Computed values

- Zr6AgIn5 in Cmmm: DFT-r2SCAN C44 80.1 GPa, C55 81.6 GPa, C66 38.4 GPa
- rock-salt NaCl in Fm-3m: DFT-r2SCAN electron band mass 0.41 m_0
- CuKS2 in C2/c, no. 15: DFT-r2SCAN enthalpy of formation -0.6 eV/atom
- Ba2MgV2Si4O14 in P1: r2SCAN+U shifted to the HSE06 gap long-wavelength limit of the optical refractive index n∞ 1.76, optical dielectric constant 3.09, real part of the complex refractive index at 589 nm 1.83, long-wavelength Δn 0.142, double refraction for 589 nm light 0.291, energy at which direct absorption first reaches 1 per micrometre 2.55 eV
- non-crystalline silicon-arsenic-selenium (39 at.% Si, 15 at.% As and 46 at.% Se): r2SCAN with HSE06's shift (remark: a learned potential made the glass; this method failed a lab check: Tauc gap, between like materials) calculated optical band gap (Tauc) 1.96 eV
- InAu3Ag in P2_1/m, no. 11: DFT-r2SCAN imaginary part of the interband dielectric function at 0.5 eV 117, imaginary part of the interband dielectric function at 0.75 eV 71, imaginary part of the interband dielectric function at 1 eV 43, imaginary part of the interband dielectric function at 1.25 eV 23, imaginary part of the interband dielectric function at 1.5 eV 15, imaginary part of the interband dielectric function at 2 eV 8.3
- ScRh3B2 in P6/mmm: DFT-PBEsol elastic constant C33 335.3 GPa, elastic constant C44 117.7 GPa, Poisson's ratio (Voigt–Reuss–Hill average) 0.295, polycrystalline longitudinal sound velocity 6.836 km s⁻¹, polycrystalline transverse sound velocity 3.689 km s⁻¹, ΘD (elastic) 530.0 K
- AlWC2 in P3m1, no. 156, substitutional B impurity at the C site (next to 1 Al and 3 W), 1 in 18: DFT-r2SCAN mean density of states in a window of roughly ±0.4 eV centred on EF 0.335 states/eV per atom
- L12 InPt3, Pt 4f core electrons, reference: platinum, in space group 225: DFT-r2SCAN XPS binding energy referenced to EF 71.11 eV, binding energy shift ΔEB 0.04 eV, initial-state shift -0.36 eV, core-level shift due to final-state effects 0.40 eV
- Ag3NbTe2S2 in Cmm2: r2SCAN+rVV10 and r2SCAN wavenumber of the most intense Raman band 205 cm^-1, percentage contribution of the strongest mode to the total integrated Raman intensity 24, Raman efficiency of the strongest peak 1800 ×10⁻⁹ per cm per sr, total Raman scattering efficiency 7300 ×10⁻⁹ per cm per sr, mean ε∞ 6.12
- NaClO2·3H2O in P-1, no. 2: r2SCAN and r2SCAN+rVV10 optical dielectric constant 2.22, ionic permittivity 1.78, refractive index n 1.49, birefringence 0.102, electronic zero-frequency reflectivity R(0) 0.039, αe 8.94 Å³ per formula unit
- hexagonal Laves phase Cr2Ta: DFT-r2SCAN average partial charge on tantalum by Bader partitioning 0.72 e, average partial charge on chromium by Bader partitioning -0.36 e
- RhIr7 in Fm-3m, no. 225, neutral Rh vacancy, 32-atom cell: DFT-HSE06 mean density of states in a window of roughly ±0.4 eV centred on EF 0.749 states/eV per atom
- Sn2IrSr in P2_1/m, no. 11: DFT-r2SCAN real part of the dielectric function at 633 nm -3.2, imaginary dielectric function ε2(633 nm) 13
- CsAlBP2O9H in P2_1/c, no. 14: DFT-r2SCAN electron band mass 0.66 m_0
- BaTiO3(100) [Amm2]/PbTiO3(100) [Pm-3m] heterojunction: r2SCAN+rVV10 with HSE06 band edges valence band discontinuity ΔEv (positive if higher in BaTiO3) -0.64 eV, conduction band discontinuity ΔEc (positive if higher in BaTiO3) 0.17 eV
- Fe2Pd9In in P4/mmm: DFT-r2SCAN shortest Fe–Pd distance 2.69 angstrom, shortest Pd–Pd distance 2.72 angstrom, shortest Pd–In distance 2.77 angstrom
- Os2AcTl3O9 in P-3m1, no. 164: DFT-r2SCAN enthalpy of formation -1.4 eV/atom
- Fe2Co2Al3Si in P4/mmm, +1% uniaxial strain along [001]: DFT-PBEsol volume per atom 11 Å³/atom
- PdTeSe in P21/c, +0.8% uniaxial strain along [010]: r2SCAN+rVV10 maximum first-shell bond length around selenium 2.908 angstrom, mean ε_trans -0.448 %
- ThBaK2O4 in P2/m, no. 10: DFT-r2SCAN Th 5f PDOS per atom integrated over occupied states 0.7, VBM-referenced center of mass of the occupied Th 5f partial DOS -0.99 eV, O 2p PDOS per atom integrated over occupied states 5.0, VBM-referenced center of mass of the occupied O 2p partial DOS -1.26 eV
- non-crystalline Ta2O5, interstitial Au, mean over sites: DFT-r2SCAN (remark: the same calculation in HSE06 failed its lab check; a learned potential made the glass) transition level ε(3+/2+) measured from the VBM 1.15 eV, transition level ε(2+/1+) measured from the VBM 0.72 eV, transition level ε(1+/0) measured from the VBM 3.27 eV, transition level ε(0/1-) measured from the VBM 2.23 eV, transition level ε(3+/1+) measured from the VBM 0.94 eV, transition level ε(1+/1-) measured from the VBM 2.75 eV
- Mo5Nb2Ta in I4/mmm, no. 139, -1.5% biaxial strain in the (001) plane: DFT-PBEsol mean density of states in a window of roughly ±0.2 eV centred on EF 0.536 states/eV per atom, E_strained − E_unstrained 10.54 meV atom⁻¹, mean biaxial stress (tension positive) -7.234 GPa
- SnGeO4 in Cmmm, Sb on Ge's site: DFT-HSE06 transition level ε(1+/0) measured from the VBM 2.95 eV, transition level ε(1+/0) measured down from the CBM 0.02 eV